Calculated properties

Task: estimate the r²SCAN result for TiTa2Si2N6 in R-3m.
Answer: total spin moment 0.00 μB per formula unit

Q: What does r²SCAN give for Cr8AlGe2C4 in P-6m2?
A: The total spin moment is 2.29 μB per formula unit.

Q: What does rev-vdW-DF2 give for VCrPt2 in P4/mmm (remark: doubtful: the run may have ended in a false, metastable or unconverged electronic or spin state; other calculations of this phase find no net moment)?
A: The total spin moment is 0.72 μB per formula unit.

Q: What does r2SCAN+rVV10 give for CsBi in P212121?
A: The total spin moment is 0.00 μB per formula unit.

Task: estimate the r²SCAN result for Sc3Mn4Al4 in Immm.
Answer: total spin moment 0.00 μB per formula unit

Task: estimate the r2SCAN+U result for Ni2CoTi3(PO4)6 in P1.
Answer: total spin moment 1.00 μB per formula unit

Q: What does DFT-LDA give for Fe3Al2Ge in P6_3/mmc (remark: other calculations of this phase find no net moment)?
A: The total spin moment is 4.68 μB per formula unit.

Q: What does r²SCAN give for NaMnZn2F7 in Imma?
A: The total spin moment is 0.00 μB per formula unit.

Task: estimate the r²SCAN result for MoSn2O6 in P4_2/mnm (remark: other calculations of this phase find no net moment).
Answer: total spin moment 2.00 μB per formula unit

Q: What does r2SCAN+rVV10 give for Ga3CrTe6 in P2_1/m (remark: the magnetic order is undecided)?
A: The total spin moment is 3.12 μB per formula unit.

Q: What does HSEsol give for LiLaSe2 in R-3m?
A: The total spin moment is 0.00 μB per formula unit.

Task: estimate the DFT-LDA result for Co3Rh5 in P4/mmm.
Answer: total spin moment 4.19 μB per formula unit

Q: What does r²SCAN give for Sc3VC4 in Immm?
A: The total spin moment is 0.00 μB per formula unit.

Q: What does r2SCAN+U+rVV10 give for CuGeO3 in P2_1/c (remark: the magnetic order is undecided)?
A: The total spin moment is 0.00 μB per formula unit.

Q: What does r2SCAN+U give for Cs3KPu2Br9 in P-1?
A: The total spin moment is 0.00 μB per formula unit.

Q: What does r2SCAN+U give for LiTiF3 in Fddd?
A: The total spin moment is 0.00 μB per formula unit.